DFT results

Ti-Au compound Ti2Au (I4/mmm) | GGA-PBEsol | cell volume (6 atoms): 99.46 Å³
tin silicide SnSi3 (P3m1) | GFN1-xTB (tight binding) | cell volume: 96.48 Å³ | number of formula units Z: 1 | volume per atom: 24.12 Å³